Calculated properties

## ThSiS4(112) surface in I41/acd, no. 142
r²SCAN results
surface formation energy: 0.40 J m⁻²

## Ba2Nd2Fe4O11(010) surface in Cmmm, no. 65
r²SCAN results
remark: may be polar
surface formation energy: 1.07 J m⁻²

## NbRu3Co2Al4(110) surface in P4mm, no. 99, 6.4 Å film
GGA-PBEsol results
surface formation energy: 2.36 J m⁻²

## Y3SnC in Pm-3m, (110) surface, ending in half a plane of Y over YSnC
r²SCAN results
surface formation energy: 1.32 J m⁻²

## rock-salt BaO in Fm-3m, (110) surface, ending in half a plane of BaO over BaO
r²SCAN results
surface formation energy: 0.60 J m⁻²

## Li2Mg3VMo6N12(11-20) surface in P-31m, no. 162
r²SCAN results
surface formation energy: 2.49 J m⁻²

## β-SeO2 in Pmc21, (210) surface
r2SCAN+rVV10 results
remark: perhaps lowered by a distortion
surface formation energy: 0.42 J m⁻²

## Sc3SnB in Pm-3m, (210) surface
GGA-PBEsol results
surface formation energy: 1.82 J m⁻²

## ThNb2C2(131) surface in C2/c, no. 15
r²SCAN results
surface formation energy: 1.49 J m⁻²

## NdNiSi2(100) surface in Cmcm, no. 63, no spin
r²SCAN results
surface formation energy: 1.58 J m⁻²

## Ti3Al2O(210) surface in P4132, no. 213
r²SCAN results
surface formation energy: 2.14 J m⁻²

## cubic CsSrCl3 in Pm-3m, (100) surface
r2SCAN+rVV10 results
surface formation energy: 0.27 J m⁻²

## chalcopyrite BeGeAs2(100) surface
r2SCAN+rVV10 results
surface formation energy: 1.13 J m⁻²

## Cs2(SH)(SeH) in P42/m, no. 84, (201) slab
r2SCAN+rVV10 results
surface formation energy: 0.31 J m⁻²

## CsSCN(100) surface in Pnma, no. 62, S-terminated, with C (out of CsC), N, Cs (out of CsC) and S beneath
r2SCAN+rVV10 results
surface formation energy: 0.36 J m⁻²

## Sr2CaAg2Al7(10-11) surface in R-3m, no. 166, terminated by half a layer of Ca, with Al beneath
r²SCAN results
surface formation energy: 0.84 J m⁻²

## Li2Nd3In4(102) surface in Amm2, no. 38
r²SCAN results
surface formation energy: 0.97 J m⁻²

## Cs4MnAs2S8(010) surface in P-1, no. 2, Cs-terminated, with S beneath
r2SCAN+rVV10 results
surface formation energy: 0.39 J m⁻²

## murdochite-type Ni6MnO8(311) surface
GGA-PBEsol results
remark: may be polar
surface formation energy: 1.25 J m⁻²

## β′-MoO3(010) surface
r²SCAN results
surface formation energy: 0.29 J m⁻²

## WBSe3(0001) surface in P-3m1, no. 164
r2SCAN+rVV10 results
surface formation energy: 0.20 J m⁻²

## Si2ON2 in Cmc21, (221) surface
r2SCAN+rVV10 results
remark: may be polar
surface formation energy: 2.77 J m⁻²

## TlAsO2(110) surface in Cc, no. 9
r²SCAN results
surface formation energy: 0.15 J m⁻²

## CaMgCu2Al2 in Cmmm, (110) surface
GGA-PBEsol results
surface formation energy: 1.08 J m⁻²

## Li4NiGa2 in R-3m, (0001) surface, no spin
r²SCAN results
surface formation energy: 0.59 J m⁻²

## CaSb2S4(001) surface in Pnma, no. 62
r2SCAN+rVV10 results
surface formation energy: 0.41 J m⁻²

## CdZnMo3O8(0001) surface in P63mc, no. 186
r2SCAN+U results
remark: may be polar
surface formation energy: 0.97 J m⁻²

## Bi4Ti3O12(010) surface in Pc, no. 7, O-terminated, with 3 O beneath
r²SCAN results
surface formation energy: 0.94 J m⁻²

## In2SbP(101) surface in I-42d, no. 122
r²SCAN results
surface formation energy: 0.68 J m⁻²

## Ba2IrO4 in I4/mmm, (100) surface, 4.0 Å film
r²SCAN results
surface formation energy: 0.86 J m⁻²

## V5Si3 in I4/mcm, (101) surface, 8.4 Å film
PET-OMAD-S (machine-learned potential) results
surface formation energy: 2.54 J m⁻²

## TlGa2I3(013) surface in P21/m, no. 11
r2SCAN+rVV10 results
surface formation energy: 0.22 J m⁻²